PBEsol predicts that Cs5Ca10Br2Cl2F21 (C2) has a total magnetic moment per atom of 0.0 μ_B/atom.
r2SCAN predicts that Lu2Nb2O7 (Fd-3m) has a total magnetic moment per atom of 0.0 μ_B/atom.
r2SCAN predicts that magnesium tin nitride (R3̄m, #166) has a total magnetic moment per atom of 0.0 μ_B/atom.
r2SCAN gives Ca2Ni21B6 (Fm-3m) (remark: the magnetic order is undecided) a total magnetic moment per atom of 0.0 μ_B/atom.